Computed values

Formula; Space group; Case; Theory; Remark; Result
Na3AgLi2Sb2; P3m1; -; HSE06; -; volume per atom 24 Å^3/atom
Mg30MnFeO32; Pmmm; -; r²SCAN+U; -; "Mg–O nearest-neighbor distance 2.05 angstrom; Fe–O nearest-neighbor distance 2.10 angstrom; Mn–O nearest-neighbor distance 2.15 angstrom"
LaYScAlO6; P42; -; evGW0; -; calculated energy gap 8.2 eV
I41/amd Zr9S2(110) on Fm-3m Au(110), fit 2; -; -; r²SCAN+rVV10; -; "work of separation 4.28 J/m2; shortest film–substrate distance 2.68 angstrom; work function difference (Zr9S2 minus Au) -1.45 eV"
Cs2MnI4; P21/m; -; HSE06; -; largest unsigned sphere-projected magnetic moment among manganese sites 4.49 Bohr magnetons
Eu3Ni6Si2; Im-3m; -; r2SCAN; -; formation enthalpy -0.4 eV per atom
gallium arsenide; -; fluorine diffusing interstitially, q=-1; r2SCAN; not checked against measurements; migration energy barrier for 3D percolation 1.05 eV
stannite Cu2ZnGeTe4; -; -; WC; -; calculated energy gap 0.0 eV
Ti8Pd3Ag; P4/mmm; -; r2SCAN; -; "average Bader volume per Pd atom 21.4 Å3; average Bader volume per Ag atom 22.4 Å3"
C16H28N2O4; P-1; -; r²SCAN+rVV10; -; "m_h at 11° to [001] 22 m_0; hole effective mass m_h* at 19° from the (100) normal 44 m_0"
Zr2MnPt; P4/mmm; -; r2SCAN; -; net magnetization 0.0 μ_B/atom
iron uranate; Pca21; -; r²SCAN+U; -; "shear elastic modulus 54.1 GPa; elastic modulus 142 GPa; Poisson's ratio ν 0.32; D_calc 7.76 g/cc; bulk modulus (K) 128 GPa; universal anisotropy factor A_U 0.80"
Ta4SiC2(001) slab; Cmcm; TaSi termination above Ta; r2SCAN; -; WF 4.0 eV
BaCu6Ge2S8; Pbcm; Ge vacancy, site 4c at 0.01 0.25 0; r²SCAN with HSE06 band edges; -; "lattice relaxation energy for hole capture by the -2 charge state 0.11 eV; full width at half maximum of the emission band at 300 K for hole capture at charge -2 0.18 eV"
MgYLu2O; P4/mmm; at the lattice parameters of MgYSc2O; MS-PBEl; -; calculated energy gap 0.0 eV
La2SeF4; R-3m; -; r²SCAN with spin–orbit coupling; -; "spin-orbit-induced spin splitting in the valence band 0.00 meV; spin-splitting parameter α of the valence band 0.00 eV Å; conduction-band spin splitting Δ_c 0.00 meV; k-linear conduction-band spin-splitting coefficient 0.00 eV Å"